Calculated properties

At the r2SCAN meta-GGA level, HfTa4Fe5 [P4/mmm] shows a stiffness matrix element C11 of 331 GPa, a stiffness matrix element C12 of 130 GPa, a stiffness matrix element C13 of 128 GPa, a stiffness matrix element C33 of 327 GPa, a stiffness matrix element C44 of 77.0 GPa and a stiffness matrix element C66 of 76.0 GPa. According to r2SCAN meta-GGA, LiGeBS₄ [I-4] has a stiffness matrix element C11 of 79.3 GPa, a stiffness matrix element C12 of 16.0 GPa, a stiffness matrix element C13 of 40.8 GPa, a stiffness matrix element C33 of 69.1 GPa, a stiffness matrix element C44 of 38.9 GPa and a stiffness matrix element C66 of 23.2 GPa. At the r2SCAN meta-GGA level, PtY₂CaO₆ [P2₁/c] shows a stiffness matrix element C44 of 60.8 GPa, a stiffness matrix element C55 of 37.5 GPa, a stiffness matrix element C66 of 88.6 GPa, a stiffness matrix element C15 of 8.2 GPa, a stiffness matrix element C25 of 26.8 GPa and a stiffness matrix element C35 of 5.0 GPa. At the r2SCAN meta-GGA level, Ru₂BaGe₂B [P4/mmm] shows a stiffness matrix element C11 of 298 GPa, a stiffness matrix element C12 of 74.5 GPa, a stiffness matrix element C13 of 44.8 GPa, a stiffness matrix element C33 of 89.6 GPa, a stiffness matrix element C44 of 53.8 GPa and a stiffness matrix element C66 of 94.2 GPa. At the r2SCAN meta-GGA level, Mg14AgSn [P4/mmm] shows a stiffness matrix element C11 of 74.3 GPa, a stiffness matrix element C12 of 18.7 GPa, a stiffness matrix element C13 of 37.1 GPa, a stiffness matrix element C33 of 56.0 GPa, a stiffness matrix element C44 of 28.1 GPa and a stiffness matrix element C66 of 13.9 GPa. At the r2SCAN meta-GGA level, MnAl2Se2S2 [C2] shows a stiffness matrix element C11 of 80.6 GPa, a stiffness matrix element C12 of 36.9 GPa, a stiffness matrix element C13 of 15.4 GPa, a stiffness matrix element C22 of 61.5 GPa, a stiffness matrix element C23 of 34.5 GPa and a stiffness matrix element C33 of 67.9 GPa. According to r2SCAN meta-GGA, magnesium orthosilicate (Mg₂SiO₄) [I-42d] has a stiffness matrix element C11 of 122 GPa, a stiffness matrix element C12 of 82.9 GPa, a stiffness matrix element C13 of 21.5 GPa, a stiffness matrix element C33 of 66.9 GPa, a stiffness matrix element C44 of 60.5 GPa and a stiffness matrix element C66 of 37.2 GPa. According to r2SCAN meta-GGA, SrRhZn11 [C2/m] has a stiffness matrix element C44 of 67.3 GPa, a stiffness matrix element C55 of 32.3 GPa, a stiffness matrix element C66 of 13.6 GPa, a stiffness matrix element C15 of 1.7 GPa, a stiffness matrix element C25 of 2.8 GPa and a stiffness matrix element C35 of -5.9 GPa.